Calculated properties

CdSiN2 (R-3m, no. 166) / DFT-r2SCAN / volumetric mass density 4.494 g cm⁻³ / average nearest-neighbor distance 1.797 Å / unit-cell edge length a 3.594 Å / c-axis length 16.70 Å / mean Si-site bond distance (CN = 2) 1.599 Å
Ti19N20 (titanium nitride) (I4/m, no. 87) / DFT-r2SCAN / elongation of the Wulff polyhedron 1 / flatness of the equilibrium crystal shape 1.01 / proportion of the equilibrium particle surface occupied by the dominant facet type 54 % / mean specific surface energy of the Wulff polyhedron 1.51 J m⁻² / nanoparticle formation energy (size 5 nm) -1.781 eV/atom / particle sphericity from the Wulff construction 0.82
Co3Ni5 intermetallic (P2/m, no. 10) / DFT-PBEsol / N(E) within ~0.4 eV of EF 1.171 states/eV per atom / spin polarization near EF -66.20 % / arithmetic mean of the Voigt and Reuss shear moduli 120.8 GPa / Hill Young's modulus EH 309.6 GPa / largest single-site spin moment (m_max) 1.707 μB / ν_VRH 0.281
Hf2Pd2Ag2InAl (P-4m2, no. 115) / DFT-r2SCAN / elastic constant C11 217 GPa / elastic constant C12 79.4 GPa / elastic constant C13 138 GPa / elastic constant C33 155 GPa / elastic constant C44 71.0 GPa / elastic constant C66 11.9 GPa
GaSb(110) covered by TiGe2 / DFT-r2SCAN / specific interfacial energy 1.11 J m⁻²
La3ZnGaSe7 (lanthanum zinc gallium selenide) (P63, no. 173), nitrogen-for-selenium substitution (N_Se), site 2b at 1/3 2/3 0.21 / DD-RSH-CAM (remark: further charges may be stable) / (+2/-1) level relative to the valence band maximum 0.12 eV / (+2/-1) level's depth below the conduction band minimum 2.57 eV
RhPd2Al3 (P4/mmm) / DFT-r2SCAN / Rh-4d N(EF) per eV per Rh atom 0.37 / Pd-4d N(EF) per eV per Pd atom 0.20 / Al-3p N(EF) per eV per Al atom 0.25
HfZrO4 (hafnium zirconium oxide) (Pc, no. 7), hafnium vacancy (V_Hf), an ordered alloy / PBE0 (remark: v_Hf can rearrange into a lower defect) / metastable (-2/-3) level relative to the valence band maximum 2.52 eV / metastable (-3/-4) level relative to the valence band maximum 2.08 eV
Ge2O3 (R-3, no. 148) / rVV10 (remark: without LO-TO splitting) / highest phonon wavenumber at q = 0 (without LO–TO splitting) 645 1/cm
Cr6TeO12 (R-3, no. 148) / DFT-r2SCAN / net magnetic moment μ 0.84 μB per atom
Rb2HgO2 (I4/mmm), holes / r²SCAN + SOC / absolute Seebeck coefficient S(T = 900 K) at doping level N = 1e+18 cm⁻³ 851 uV/K / absolute Seebeck coefficient S(T = 900 K) at doping level N = 1e+19 cm⁻³ 653 uV/K / absolute Seebeck coefficient S(T = 900 K) at doping level N = 1e+20 cm⁻³ 455 uV/K / absolute Seebeck coefficient S(T = 900 K) at doping level N = 1e+21 cm⁻³ 260 uV/K
Hf2S (P-3m1) / r²SCAN-L / N(E) within ~0.2 eV of EF 0.264 states/eV per atom / average Fermi velocity 4.962 10⁵ m/s